orthorhombic Mg6Ag2Al (Immm) by r2SCAN => cell volume V (36 atoms) 744.5 Å³
tetragonal VCo2Pt (P4/mmm) by AM05 => cell volume V (Z = 1) 47.03 Å³, volume per atom 11.76 Å³
CsCl-type RuAl by PET-OMat-S (machine-learned potential) => cell volume V (2 atoms) 27.13 Å³, volume per atom 13.57 Å³
cubic Dy3PbB (Pm-3m) by PBEsol => cell volume V 122.3 Å³, number of formula units Z 1, volume per atom 24.46 Å³
cubic HfRu2Ge (Fm-3m) by TM => cell volume V 238.1 Å³, number of formula units Z 4
trigonal MgBeSiC2 (P3m1) by r2SCAN => cell volume V (Z = 1) 47.40 Å³, volume per atom 9.480 Å³
orthorhombic Hf2Ga2N (Pmmn) by r2SCAN => cell volume V (Z = 2) 153.8 Å³
triclinic LiZnAsO3 (P-1) by r2SCAN => cell volume V (Z = 2) 158.4 Å³, volume per atom 13.20 Å³
InAlAs2 (R3m) by r2SCAN => cell volume V (hexagonal axes) 306.6 Å³, number of formula units Z 3
TmCo4C4 (P42/n) by PBE => cell volume V (18 atoms) 175.5 Å³, volume per atom 9.750 Å³
ThCr2Si2-type BaCo2As2 by PBE => cell volume V (Z = 2) 198.6 Å³, volume per atom 19.86 Å³
monoclinic Lu4Te3S3 (Pm) by r2SCAN => cell volume V 290.4 Å³, number of formula units Z 1